Computed values

Within r2SCAN+U, monoclinic NiV2O10P2 (P21/c) is found to have a density of 3.77 g/cm³ and a decomposition energy ΔEd (compound minus competing phases) of -28 meV per atom.

Within r²SCAN, tetragonal Fe4MnTiSi2 (P4/mmm) is found to have a density of 7.23 g/cm³, a cohesive energy Ec of 4.82 eV per atom and an electronic density of states at the Fermi level N(EF) of 0.554 per eV per atom.

Within GGA-PBE, tetragonal Ga2Eu (I41/amd) is found to have a density of 6.81 g/cm³, a decomposition energy ΔEd (compound minus competing phases) of 29 meV per atom, a cohesive energy Ec of 2.94 eV per atom and an electronic density of states at the Fermi level N(EF) of 1.02 per eV per atom.

Within r2SCAN+rVV10, K2Na6Ni3Ga4 (C2/m) is found to have a density of 2.50 g/cm³, a decomposition energy ΔEd (compound minus competing phases) of 81 meV per atom, a cohesive energy Ec of 2.49 eV per atom and an electronic density of states at the Fermi level N(EF) of 0.42 per eV per atom.

Within GGA-PBEsol, triclinic AcBC2N2 (P-1) is found to have a density of 5.41 g/cm³.

Within r²SCAN, monoclinic yttrium oxysulfate (Y2O2(SO4)) (C2/c) is found to have a density of 4.79 g/cm³, a decomposition energy ΔEd (compound minus competing phases) of -56 meV per atom and a cohesive energy Ec of 6.09 eV per atom.

Within r2SCAN+U, orthorhombic Co2TeO6 (P21212) is found to have a density of 6.26 g/cm³ and a decomposition energy ΔEd (compound minus competing phases) of 44 meV per atom.

Within r²SCAN, tetragonal ZnCuZr (P4122) is found to have a density of 7.67 g/cm³, a decomposition energy ΔEd (compound minus competing phases) of 33 meV per atom, a cohesive energy Ec of 3.93 eV per atom and an electronic density of states at the Fermi level N(EF) of 0.64 per eV per atom.

K3Ru4P5 (Cmcm) was studied in r2SCAN+rVV10, where its density equals 3.95 g/cm³, its decomposition energy ΔEd (compound minus competing phases) equals 94 meV per atom, its cohesive energy Ec equals 4.53 eV per atom and its electronic density of states at the Fermi level N(EF) equals 0.28 per eV per atom.

Within r²SCAN, monoclinic SnIrTi (C2/m) is found to have a density of 10.35 g/cm³, a cohesive energy Ec of 5.68 eV per atom and an electronic density of states at the Fermi level N(EF) of 0.047 per eV per atom.

Within r2SCAN+rVV10, tetragonal Zn3F7 (I-4m2) is found to have a density of 4.18 g/cm³, a decomposition energy ΔEd (compound minus competing phases) of 67 meV per atom, a cohesive energy Ec of 3.42 eV per atom and an electronic density of states at the Fermi level N(EF) of 0.28 per eV per atom.

epsilon-tantalum mononitride (P-62m) was studied in r²SCAN, where its density equals 14.25 g/cm³, its decomposition energy ΔEd (compound minus competing phases) equals -108 meV per atom, its cohesive energy Ec equals 7.73 eV per atom and its electronic density of states at the Fermi level N(EF) equals 0.08 per eV per atom. Experiment gives it a density of 14.1 g/cm³ (hexagonal, directly measured, not X-ray density) and a cohesive energy of 7.8 eV per atom (hexagonal, atomization enthalpy at 298 K, thermochemical cycle).

Within r2SCAN+rVV10, KInSe2 (I-42d) is found to have a density of 4.11 g/cm³ and a cohesive energy Ec of 3.30 eV per atom.

Within r²SCAN, cubic MnTi (Pm-3m) is found to have a density of 6.14 g/cm³, a decomposition energy ΔEd (compound minus competing phases) of -21 meV per atom, a cohesive energy Ec of 4.08 eV per atom and an electronic density of states at the Fermi level N(EF) of 0.87 per eV per atom.

hexagonal InTi4C2S (P-6m2) was studied in r²SCAN, where its density equals 5.47 g/cm³, its decomposition energy ΔEd (compound minus competing phases) equals -2 meV per atom, its cohesive energy Ec equals 6.03 eV per atom and its electronic density of states at the Fermi level N(EF) equals 0.26 per eV per atom.

Within GGA-PBE, hexagonal NiLuP (P-6m2) is found to have a density of 9.02 g/cm³, a decomposition energy ΔEd (compound minus competing phases) of -79 meV per atom, a cohesive energy Ec of 5.33 eV per atom and an electronic density of states at the Fermi level N(EF) of 0.45 per eV per atom.

Within r²SCAN, trigonal Mg7LaKAs6 (P312) is found to have a density of 3.70 g/cm³ and a cohesive energy Ec of 3.18 eV per atom.

orthorhombic beryllia (BeO) (Pbca) was studied in r²SCAN, where its density equals 2.92 g/cm³, its decomposition energy ΔEd (compound minus competing phases) equals 23 meV per atom and its cohesive energy Ec equals 6.27 eV per atom. Experimentally, BeO (P63mc) has a cohesive energy of 6.12 eV per atom (heats of formation). Experimentally, BeO (α, P63mc) has a density of 3.01 g/cm³.

Within r²SCAN, orthorhombic WHfSi (Pnma) is found to have a density of 13.15 g/cm³, a cohesive energy Ec of 6.99 eV per atom and an electronic density of states at the Fermi level N(EF) of 0.36 per eV per atom.

Within GGA-PBE, GaPO4 (Imma) is found to have a density of 4.55 g/cm³, a decomposition energy ΔEd (compound minus competing phases) of 188 meV per atom and a cohesive energy Ec of 5.02 eV per atom. In the lab, GaPO4 (trigonal, P3121) shows a density of 3.567 g/cm³.

CuCrF6 (P-1) was studied in r2SCAN+U, where its density equals 4.06 g/cm³.

hexagonal TaFeP2Cl2 (P-6m2) was studied in PBE+D3(BJ), where its density equals 6.163 g/cm³, its mean NN distance equals 2.401 angstrom, its unit-cell edge length a equals 3.064 angstrom, its lattice parameter c equals 12.25 angstrom and its average nearest-neighbor distance at the 3-coordinate Cl site equals 2.523 angstrom.

Ba2TaMoO6 (Fm-3m) was studied in r2SCAN+U, where its density equals 7.71 g/cm³ and its decomposition energy ΔEd (compound minus competing phases) equals -78 meV per atom.

Within r2SCAN+rVV10, triclinic Al2Rb2Se3S (P-1) is found to have a density of 3.42 g/cm³, a decomposition energy ΔEd (compound minus competing phases) of 25 meV per atom and a cohesive energy Ec of 3.92 eV per atom.

Within r²SCAN, cubic AuMgSb (F-43m) is found to have a density of 8.38 g/cm³, a decomposition energy ΔEd (compound minus competing phases) of -75 meV per atom, a cohesive energy Ec of 3.04 eV per atom and an electronic density of states at the Fermi level N(EF) of 0.13 per eV per atom.

Within GGA-PBE, orthorhombic GaNiSc (Imm2) (no spin) is found to have a density of 5.95 g/cm³, a cohesive energy Ec of 4.44 eV per atom and an electronic density of states at the Fermi level N(EF) of 0.72 per eV per atom.

monoclinic SnMn3Ca4O12 (P21/m) was studied in r2SCAN+U, where its density equals 4.85 g/cm³.

Within r²SCAN, PuV2O7 (Cmc21) is found to have a density of 6.38 g/cm³, a decomposition energy ΔEd (compound minus competing phases) of 61 meV per atom and a cohesive energy Ec of 5.99 eV per atom.

orthorhombic Lu2Yb2BaO6 (Cmcm) was studied in r²SCAN, where its density equals 9.60 g/cm³, its decomposition energy ΔEd (compound minus competing phases) equals 39 meV per atom, its cohesive energy Ec equals 6.28 eV per atom and its electronic density of states at the Fermi level N(EF) equals 0.33 per eV per atom.

Within r2SCAN+U+rVV10, monoclinic Fe2Fr7Cl11 (C2/m) is found to have a density of 5.17 g/cm³.

antipolar orthorhombic zirconium oxide was studied in r²SCAN, where its density equals 6.04 g/cm³, its decomposition energy ΔEd (compound minus competing phases) equals 13 meV per atom and its cohesive energy Ec equals 7.52 eV per atom. Experiment gives ZrO2 (phase not stated) a cohesive energy of 7.7 eV per atom (heat of atomization, solid oxide). Experiment gives ZrO2 (α, monoclinic, P21/c) a density of 5.68 g/cm³ (293 K).

LiCr2F6 (Pc) was studied in r2SCAN+U, where its density equals 3.67 g/cm³ and its decomposition energy ΔEd (compound minus competing phases) equals 3 meV per atom.